double perovskite NbLuCa2O6, evaluated at temperature T = 300 K | r²SCAN | phonon frequency at which cumulative κ_lat reaches 50% of the total: 59 1/cm | phonon frequency at which cumulative κ_lat reaches 90% of the total: 218 1/cm
low-temperature 2H-MnBaO3, evaluated at temperature T = 300 K | r2SCAN+U | phonon frequency at which cumulative κ_lat reaches 50% of the total: 234 1/cm | phonon frequency at which cumulative κ_lat reaches 90% of the total: 421 1/cm
La6Sb4O12Te3 (space group Fd-3m), at 600 K | r²SCAN | phonon frequency at which cumulative κ_lat reaches 50% of the total: 32 1/cm | phonon frequency at which cumulative κ_lat reaches 90% of the total: 82 1/cm
tetragonal Bi2Ni4Zr3Sb2 (space group No. 121), evaluated at temperature T = 300 K | r²SCAN | phonon frequency at which cumulative κ_lat reaches 50% of the total: 44 1/cm | phonon frequency at which cumulative κ_lat reaches 90% of the total: 122 1/cm
rhombohedral Al3CoO6 (space group No. 146), evaluated at temperature T = 600 K | r2SCAN+U | phonon frequency at which cumulative κ_lat reaches 50% of the total: 150 1/cm | phonon frequency at which cumulative κ_lat reaches 90% of the total: 362 1/cm
rhombohedral CaHfB2O6 (space group No. 148), evaluated at temperature T = 600 K | r²SCAN | phonon frequency at which cumulative κ_lat reaches 50% of the total: 63 1/cm | phonon frequency at which cumulative κ_lat reaches 90% of the total: 226 1/cm
monoclinic RuInO4 (space group No. 14), evaluated at temperature T = 300 K | r²SCAN | phonon frequency at which cumulative κ_lat reaches 50% of the total: 70 1/cm | phonon frequency at which cumulative κ_lat reaches 90% of the total: 194 1/cm
tetragonal CuAg2SbS4 (space group No. 121), evaluated at temperature T = 300 K | r²SCAN | phonon frequency at which cumulative κ_lat reaches 50% of the total: 35 1/cm | phonon frequency at which cumulative κ_lat reaches 90% of the total: 110 1/cm
monoclinic HoSeO3F (space group No. 14), evaluated at temperature T = 600 K | r²SCAN | phonon frequency at which cumulative κ_lat reaches 50% of the total: 51 1/cm | phonon frequency at which cumulative κ_lat reaches 90% of the total: 211 1/cm
antifluorite K2O (space group Fm-3m), at 300 K | r²SCAN | phonon frequency at which cumulative κ_lat reaches 50% of the total: 75 1/cm | phonon frequency at which cumulative κ_lat reaches 90% of the total: 157 1/cm
orthorhombic AgCaAs (space group No. 62), evaluated at temperature T = 300 K | r²SCAN | phonon frequency at which cumulative κ_lat reaches 50% of the total: 37 1/cm | phonon frequency at which cumulative κ_lat reaches 90% of the total: 151 1/cm
Gd2HfO5 (space group Cmcm), at 600 K | r²SCAN | phonon frequency at which cumulative κ_lat reaches 50% of the total: 55 1/cm | phonon frequency at which cumulative κ_lat reaches 90% of the total: 181 1/cm
delta-Y2S3 (space group P21/m), at 600 K | r²SCAN | phonon frequency at which cumulative κ_lat reaches 50% of the total: 46 1/cm | phonon frequency at which cumulative κ_lat reaches 90% of the total: 121 1/cm
monoclinic Mn3K2Cl8 (space group No. 12), evaluated at temperature T = 300 K | r2SCAN+U+rVV10 | phonon frequency at which cumulative κ_lat reaches 50% of the total: 33 1/cm | phonon frequency at which cumulative κ_lat reaches 90% of the total: 95 1/cm
defect chalcopyrite Ga2ZnTe4, evaluated at temperature T = 600 K | r2SCAN+rVV10 | phonon frequency at which cumulative κ_lat reaches 50% of the total: 33 1/cm | phonon frequency at which cumulative κ_lat reaches 90% of the total: 67 1/cm
BaSr2MgSi2O8 (space group P-3m1), at 300 K | r²SCAN | phonon frequency at which cumulative κ_lat reaches 50% of the total: 97 1/cm | phonon frequency at which cumulative κ_lat reaches 90% of the total: 321 1/cm
monoclinic AlMnBaF7 (space group No. 15), evaluated at temperature T = 300 K | r2SCAN+U | phonon frequency at which cumulative κ_lat reaches 50% of the total: 41 1/cm | phonon frequency at which cumulative κ_lat reaches 90% of the total: 330 1/cm
trigonal TiHf2Ba3O9 (space group No. 164), evaluated at temperature T = 300 K | r²SCAN | phonon frequency at which cumulative κ_lat reaches 50% of the total: 77 1/cm | phonon frequency at which cumulative κ_lat reaches 90% of the total: 251 1/cm
rhombohedral In2S3 (space group No. 148), evaluated at temperature T = 300 K | r²SCAN | phonon frequency at which cumulative κ_lat reaches 50% of the total: 34 1/cm | phonon frequency at which cumulative κ_lat reaches 90% of the total: 96 1/cm
orthorhombic SrLiSb (space group No. 62), evaluated at temperature T = 600 K | r2SCAN+rVV10 | phonon frequency at which cumulative κ_lat reaches 50% of the total: 55 1/cm | phonon frequency at which cumulative κ_lat reaches 90% of the total: 92 1/cm
orthorhombic VMg2CaF8 (space group No. 65), evaluated at temperature T = 600 K | r2SCAN+U | phonon frequency at which cumulative κ_lat reaches 50% of the total: 111 1/cm | phonon frequency at which cumulative κ_lat reaches 90% of the total: 287 1/cm
PtSiSb (space group P21/c), at 300 K | r²SCAN | phonon frequency at which cumulative κ_lat reaches 50% of the total: 61 1/cm | phonon frequency at which cumulative κ_lat reaches 90% of the total: 104 1/cm
tetragonal Ge3O4 (space group No. 135), evaluated at temperature T = 600 K | r²SCAN | phonon frequency at which cumulative κ_lat reaches 50% of the total: 52 1/cm | phonon frequency at which cumulative κ_lat reaches 90% of the total: 211 1/cm
monoclinic TiMgNd2O6 (space group No. 14), evaluated at temperature T = 300 K | r²SCAN | phonon frequency at which cumulative κ_lat reaches 50% of the total: 57 1/cm | phonon frequency at which cumulative κ_lat reaches 90% of the total: 132 1/cm